At the vdW-DF3-opt2 level, AlInLi2Se4 in I-4, no. 82 shows a volume of the unit cell of 394.0 Å³ and a number of atoms in the cell of 16.
At the LDA level, In2Lu3As5 in C2/m, no. 12 shows a volume of the unit cell of 442.0 Å³ and a number of formula units Z of 2.
According to r2SCAN, Co2Zr2Hf in P4/mbm, no. 127 has a volume of the unit cell of 175.1 Å³ and a number of formula units Z of 2.
According to PBE, Al2Fe2Co in C2/m has a volume of the unit cell (10 atoms) of 124.0 Å³.
According to HSE06, InSc3O6 in Ibca, no. 73 has a volume of the unit cell (80 atoms) of 974.4 Å³.
At the MACE-MPA-0 (machine-learned potential) level, NiPd5 in P4/mmm, no. 123 shows a volume of the unit cell of 88.52 Å³, a number of atoms in the cell of 6 and a volume per atom of 14.75 Å³.
According to r2SCAN, Hg2Cd3S4Se in I-4m2, no. 119 has a volume of the unit cell of 528.0 Å³, a number of atoms in the cell of 20 and a volume per atom of 26.40 Å³.
According to r2SCAN, GaInAg2Te4 in I-4, no. 82 has a volume of the unit cell (16 atoms) of 518.1 Å³.
According to r²SCAN+rVV10, Nb5Co in P4/mmm has a volume of the unit cell of 99.32 Å³, a number of atoms in the cell of 6 and a volume per atom of 16.55 Å³.
According to r²SCAN+rVV10, PbTlTeI in R3m, no. 160 has a volume of the unit cell (hexagonal axes) of 456.6 Å³ and a number of atoms in the cell of 12.
At the r2SCAN level, SnIr2La2 in C2/c, no. 15 shows a volume of the unit cell (Z = 4) of 474.8 Å³.
At the PET-OMAD-S (machine-learned potential) level, Al6P5As in C222, no. 21 shows a volume of the unit cell of 500.1 Å³ and a number of atoms in the cell of 24.
At the r2SCAN level, Bi6Li5 in Immm, no. 71 shows a volume of the unit cell of 557.5 Å³, a number of formula units Z of 2 and a volume per atom of 25.34 Å³.
At the PBEsol level, BiIn2SbS6 in Pmn21, no. 31 shows a volume of the unit cell (Z = 2) of 468.7 Å³.
At the r2SCAN level, UPa3Rb3N8 in R-3m, no. 166 shows a volume of the unit cell (hexagonal axes, Z = 3) of 894.6 Å³.
At the r2SCAN level, IrCa2Ge2 in C2/m, no. 12 shows a volume of the unit cell (Z = 4) of 428.6 Å³ and a volume per atom of 21.43 Å³.